* Cu2CdGeTe4 in Fmm2: r2SCAN meta-GGA unit cell volume (32 atoms) 913.0 Å³
* Ta2Mo4BC3 in Amm2: TM unit cell volume (20 atoms) 229.0 Å³
* calcium cadmium antimonide CaCd2Sb2 in P-3m1: DFT (PBE) unit cell volume 147.9 Å³, number of atoms in the cell 5
* Ir3Co4Pt in P4mm: MACE-MPA-0 (machine-learned potential) unit cell volume 104.0 Å³, number of atoms in the cell 8
* CaGeSe2 in P21/m: r2SCAN meta-GGA unit cell volume (8 atoms) 237.0 Å³
* calcium zinc vanadium oxide CaZnV2O7 in C2: DFT (PBEsol) unit cell volume (22 atoms) 287.4 Å³
* thortveitite-type magnesium pyroarsenate in C2/m: r2SCAN meta-GGA unit cell volume (Z = 2) 259.6 Å³
* Sc2InGaO6 in R3: vdW-DF-cx unit cell volume (hexagonal axes) 348.9 Å³, number of atoms in the cell 30
* bismuth tantalate in I41/amd: HSE06 hybrid DFT unit cell volume (Z = 4) 377.3 Å³
* Pd-Ag-Al compound Pd4AgAl5 in P4/mmm: AM05 unit cell volume 144.0 Å³, number of formula units Z 1
* Ba4Hg2AsP3 in P1: SevenNet-0 (machine-learned potential) (remark: doubtful: it relaxed to a cell whose proportions differ from the given one's by over 8%) unit cell volume 656.5 Å³, number of formula units Z 2
* chalcopyrite silver aluminum sulfide: r2SCAN+rVV10 unit cell volume 335.4 Å³, number of atoms in the cell 16
* strontium palladium germanide SrPd2Ge2 in I4/mmm: SevenNet-0 (machine-learned potential) unit cell volume 204.9 Å³, number of atoms in the cell 10
* In2GaP3 in Imm2: MACE-MPA-0 (machine-learned potential) unit cell volume 296.8 Å³, number of formula units Z 2
* C34H26 in P-1: r2SCAN+D3(BJ) (remark: doubtful: the cell isn't fully relaxed) unit cell volume 563.5 Å³, number of atoms in the cell 60
* NiAlTeO6 in P42nm: r2SCAN+U unit cell volume (18 atoms) 178.7 Å³
* Ti-Co-Al compound TiCo2Al5 in P2/m: MACE-MPA-0 (machine-learned potential) unit cell volume 111.0 Å³, number of formula units Z 1, volume per atom 13.87 Å³
* La3In2 in Immm: DFT (PBEsol) unit cell volume (Z = 2) 304.9 Å³
* Cd2Hg2TeSe3 in P3m1: MACE-MPA-0 (machine-learned potential) unit cell volume 514.6 Å³, number of atoms in the cell 16
* ordered Sn0.5Si0.5O2 in I-4: HSE06 hybrid DFT unit cell volume (12 atoms) 221.3 Å³
* palladium gallium fluoride PdGaF6 in P-1: PET-MAD-S 1.6 (machine-learned potential) unit cell volume 96.90 Å³, number of formula units Z 1
* zinc blende SiGe: GFN1-xTB (tight binding) unit cell volume 185.1 Å³, number of formula units Z 4
* HfTi2C4 in Immm: DFT (PBEsol) unit cell volume 129.8 Å³, number of atoms in the cell 14
* Ta-Cr-Ir compound Ta2CrIr in P4/mmm: DFT (PBEsol) unit cell volume 60.43 Å³, number of formula units Z 1